DFT results

At the r2SCAN + SOC level, orthorhombic Ni14RhCu (No. 38) shows a spin magnetisation of 0.73 T. According to r2SCAN, a dilute Si dopant in η-carbide-type Ti4Ni2O (remark: it replaces Ni; with a chemical potential of -0.94 eV for the replaced atom) has a dissolution energy from the elemental solute of -1.71 eV.